Formula	Space group	System	experimental value	Functional	Remark	Calculated band gap E$_g$ [eV]
Ba3Mg6Pt3Ag2Au	Fmm2	+1.5% biaxial strain in the (010) plane	-	r2SCAN+SOC	-	0.00
tetragonal rutile SnO$_2$	-	+3.6% [001] uniaxial strain, lateral dimensions fixed	unstrained SnO2 (P42/mnm): band gap 3.5 eV (approximate)	QSGW	-	3.28
OsK$_2$Br$_6$ (001) surface	C2/m, #12	slab thickness = 5.9 Å	-	HSE12	-	1.97
Cs3PmSb2O6	P-3m1	-	-	hybrid DFT (HSE06)	4f levels left out	3.93
C$_2$N$_2$Te$_3$	Pnma, #62	under biaxial strain of +1.2% in the (100) plane	-	HSE06+D3(BJ)	-	2.34
Cs4Au2BiP	Amm2	-	-	hybrid DFT (HSE06)	-	1.49
scheelite-type MoPbO$_4$	-	-	-	r2SCANh	-	3.72
Al$_2$Ir$_2$FeMnNb$_2$	P-4m2, #115	-	-	DFT-LDA	-	0.00
CeK$_2$RbI$_6$	R3, #146	-	-	hybrid DFT (HSE06)	-	4.43
Rb$_2$SbOF$_5$	I4mm, #107	-	-	hybrid DFT (HSE06)	-	5.15
AuRbS$_2$	P4/mbm, #127	-	-	DD-r2SCANH	-	2.52
Au$_2$PdTi$_2$	C2/m, #12	-	-	DFT (r2SCAN)	-	0.00